Simulation summary

1. BaBeSiO4 (Cm): r2SCAN meta-GGA density 4.14 g/cm^3, decomposition energy ΔE_d (compound minus competing phases) 8 meV atom⁻¹, cohesive energy per atom 6.31 eV per atom
2. orthorhombic gadolinium manganite: r2SCAN+U+rVV10 density 7.49 g/cm^3, decomposition energy ΔE_d (compound minus competing phases) -76 meV atom⁻¹